Calculated properties

DFT-HSE06 gives PbB4O7 in Pmn2_1 a cell volume V of 205.4 Å³ and a number of atoms in the cell of 24.

DFT (LDA) predicts that TiVSi in P4/nmm has a cell volume V of 82.64 Å³, a number of formula units Z of 2 and a volume per atom of 13.77 Å³.

DFT-PBEsol gives InNbCS in R3m a cell volume V (hexagonal axes, 12 atoms) of 201.3 Å³.

DFT-r2SCAN gives KSr2GdSn12O16 in P3 a cell volume V of 593.3 Å³ and a number of formula units Z of 1.

PET-OMat-S (machine-learned potential) gives CoNi3S4 in P-43m a cell volume V (8 atoms) of 134.7 Å³.

DFT-r2SCAN predicts that HgGa4Sb4Te in Cm has a cell volume V of 600.5 Å³ and a number of formula units Z of 2.

DFT-r2SCAN predicts that LaZn2Al2 in I4/mmm has a cell volume V (10 atoms) of 197.5 Å³.

DFT-HSE06 predicts that Tl2Ti4SbO4(PO4)5 in C2 has a cell volume V of 956.9 Å³, a number of atoms in the cell of 72 and a volume per atom of 13.29 Å³.

DFT-r2SCAN predicts that TiNiZnIn in F-43m has a cell volume V (Z = 4) of 240.3 Å³.

DFT-HSE06 gives stannite-type Cu2ZnSiTe4 a cell volume V (16 atoms) of 430.7 Å³.

r2SCAN+U predicts that MgV4O10 in P-1 has a cell volume V (15 atoms) of 182.0 Å³.

DFT-PBEsol gives NdMgPO in R-3m a cell volume V (hexagonal axes) of 438.5 Å³, a number of atoms in the cell of 24 and a volume per atom of 18.27 Å³.

SevenNet-0 (machine-learned potential) predicts that Ta2NbP3 in Amm2 has a cell volume V of 192.3 Å³, a number of formula units Z of 2 and a volume per atom of 16.02 Å³.

DFT-r2SCAN gives RbO3Br in R3m a cell volume V (hexagonal axes) of 268.3 Å³ and a number of formula units Z of 3.

DFT-r2SCAN gives Mo2FeB2 in P4/mbm a cell volume V of 105.2 Å³ and a number of atoms in the cell of 10.

DFT-PBEsol gives B2 ScCu in Pm-3m a cell volume V (2 atoms) of 33.15 Å³.